r2SCAN+U predicts that Ra2Cu2Cm2Ti2O11 (P4/mmm) has a net moment of 0.00 μB per formula unit.